Computed values

At the HSE06 level, Ba2SiTe4 [#11] shows a calculated min. direct gap of 1.23 eV.

According to PBEsol with the coupling to phonons, Mg4Rh2H11 [P4mm] has a γ of 8.23 mJ/(mol K²).

At the PBE+D3(BJ) level, a sheet of lithium tetrachlorogallate [#12] (2 layers) shows a cleavage energy of 0.20 J/m2.

At the a learned potential, at 300 K with vibrations, on a structure that the potential relaxed and DFT didn't level, Na2Sr2PbO5 [#12] shows a finite-temperature volume V at 300 K (MLIP, vibrations included) of 14.95 Å³/atom.